crystal & space group & theory & result \\
\hline
ThRh$_3$ & Pm$\bar{3}$m & vdW-DF2 & cell volume V (4 atoms) 77.84 Å³ \\
Ti$_2$RuNi$_2$Si$_5$ & P4/mmm & r²SCAN & cell volume (Z = 1) 126.9 Å³ \\
MoCo$_8$ & I4/mmm & GGA-PBEsol & cell volume V (Z = 2) 193.3 Å³; volume per atom 10.74 Å³ \\
Ag$_2$CuSn & Pmm2 & GGA-PBEsol & unit cell volume (8 atoms) 134.5 Å³ \\
half-Heusler LaPtBi & - & r²SCAN & unit cell volume (12 atoms) 333.6 Å³ \\
GeCSi6 & Cm & GGA-PBEsol & cell volume V (16 atoms) 286.1 Å³; volume per atom 17.88 Å³ \\
Ti$_4$TaAl$_5$ & P4/mmm & r²SCAN & conventional cell volume 161.6 Å³; number of formula units Z 1 \\
La$_2$Rh$_6$BC & Fm$\bar{3}$m & r²SCAN & cell volume V 612.0 Å³; number of formula units Z 4; volume per atom 15.30 Å³ \\
Pd$_6$CoPtNi$_4$ & Amm2 & r²SCAN & volume of the conventional unit cell 322.4 Å³; number of formula units Z 2 \\
zinc-blende InP & F-43m & PET-MAD-S 1.6 (machine-learned potential) & volume of the unit cell (Z = 4) 205.7 Å³ \\
Ca$_3$Ru(CN)$_4$ & R3m & r2SCAN+rVV10 & cell volume V (hexagonal axes) 570.6 Å³; number of formula units Z 3 \\
MgCuO2 & P4/mmm & r2SCAN-L & volume of the unit cell (Z = 1) 37.13 Å³; volume per atom 9.283 Å³ \\